Calculated properties

At the r²SCAN level, VKB2O6 in Cm shows a unit-cell volume (20 atoms) of 258.4 Å³ and a volume per atom of 12.92 Å³.
At the MACE-MPA-0 (machine-learned potential) level, ScGe in Cmcm shows a unit-cell volume (Z = 4) of 153.9 Å³ and a volume per atom of 19.24 Å³.
At the Stillinger-Weber (force field) level, ZnCd4Se2Te3 in R3m shows a unit-cell volume (hexagonal axes, 30 atoms) of 908.0 Å³.
At the GGA-PBEsol level, In2RhPd in Fm-3m shows a unit-cell volume of 266.9 Å³ and a number of formula units Z of 4.
At the AM05 level, AgGdGe in P-62m shows a unit-cell volume (Z = 3) of 183.3 Å³.
According to r²SCAN, Al5GaP4As2 in Cm has a unit-cell volume (24 atoms) of 509.3 Å³.
At the r²SCAN level, Mo11Ti in Cmmm shows a unit-cell volume of 374.9 Å³ and a number of atoms in the cell of 24.
According to MACE-MPA-0 (machine-learned potential), WHfO5 in Pm has a unit-cell volume (7 atoms) of 102.5 Å³.
According to r²SCAN, FeSc6Sb2 in P-62m has a unit-cell volume (Z = 1) of 199.8 Å³.
At the r²SCAN level, ZrPS in Immm shows a unit-cell volume (12 atoms) of 217.8 Å³.
At the WC level, AlGa2N3 in Cm shows a unit-cell volume (24 atoms) of 268.7 Å³ and a volume per atom of 11.19 Å³.
According to HSE, Ca5As3H in P63/mcm has a unit-cell volume (18 atoms) of 412.9 Å³.
At the r2SCAN+rVV10 level, SnTi3O8 in Immm shows a unit-cell volume of 258.5 Å³ and a number of formula units Z of 2.
At the r2SCAN+U level, AuCo2CuO4 in R-3m shows a unit-cell volume (hexagonal axes, Z = 3) of 249.8 Å³.
According to r²SCAN, Re2CdBa4O12 in R3m has a unit-cell volume (hexagonal axes) of 863.0 Å³ and a number of formula units Z of 3.
According to r²SCAN, Ga2Sc2Y in P4/mbm has a unit-cell volume of 220.1 Å³ and a number of formula units Z of 2.